Calculated properties

Task: estimate the r²SCAN shifted to the HSE06 gap result for Na₁₀YbSn₁₂ (I4̄3m, no. 217).
Answer: direct absorption coefficient at 589 nm 24 per μm and η_max of an ideal 0.5 μm thick solar cell (direct transitions only) 29.9 %

Q: What does r²SCAN shifted to the HSE06 gap give for SrCaHgPb (F4̄3m, no. 216)?
A: The direct absorption coefficient at 589 nm is 72 per μm and the η_max of an ideal 0.5 μm thick solar cell (direct transitions only) is 6.2 %.

Q: What does r²SCAN+rVV10 shifted to the HSE06 gap give for Fr₂AgSbBr₆ (Fm3̄m, no. 225)?
A: The direct absorption coefficient at 589 nm is 0.00 per μm and the η_max of an ideal 0.5 μm thick solar cell (direct transitions only) is 4.6 %.

Q: What does r²SCAN shifted to the HSE06 gap give for LiHfNiGa (F4̄3m, no. 216)?
A: The direct absorption coefficient at 589 nm is 72 per μm and the η_max of an ideal 0.5 μm thick solar cell (direct transitions only) is 16.6 %.

Task: estimate the r²SCAN shifted to the HSE06 gap result for half-Heusler ScNiSb.
Answer: direct absorption coefficient at 589 nm 33 per μm and η_max of an ideal 0.5 μm thick solar cell (direct transitions only) 3.2 %

Task: estimate the r²SCAN+rVV10 shifted to the HSE06 gap result for KNbBr6 (F-43m).
Answer: direct absorption coefficient at 589 nm 0.00 per μm and η_max of an ideal 0.5 μm thick solar cell (direct transitions only) 16.2 %

Task: estimate the r²SCAN shifted to the HSE06 gap result for AlCr5S8 (F-43m).
Answer: direct absorption coefficient at 589 nm 48 per μm and η_max of an ideal 0.5 μm thick solar cell (direct transitions only) 22.9 %